DFT-r2SCAN predicts that Pb2Y4N3 [P-3m1, no. 164] has a unit cell volume (9 atoms) of 175.0 Å³.
PET-OMat-S (machine-learned potential) predicts that CdGa2S4 [P-42m, no. 111] has a unit cell volume of 163.8 Å³ and a number of formula units Z of 1.
revPBE+D3(BJ) gives Pb2CO2 [I-4m2, no. 119] a unit cell volume (10 atoms) of 166.9 Å³.
r2SCAN+rVV10 predicts that YInTe2 [R-3m] has a unit-cell volume (hexagonal axes, 12 atoms) of 399.0 Å³.
DFT-r2SCAN predicts that SrAg4As2 [P42/mnm] has a unit cell volume (Z = 2) of 288.7 Å³ and a volume per atom of 20.62 Å³.
DFT-PBEsol gives ZrNbC2 [P4/mmm] a volume of the unit cell of 47.20 Å³ and a number of formula units Z of 1.
DFT-r2SCAN gives Hf2CoIn [P4/mmm, no. 123] a cell volume of 74.84 Å³ and a number of formula units Z of 1.
MACE-MPA-0 (machine-learned potential) gives ScZrIn [I4mm, no. 107] (remark: doubtful: it relaxed to a cell whose proportions differ from the given one's by over 8%) a unit cell volume of 136.6 Å³ and a number of formula units Z of 2.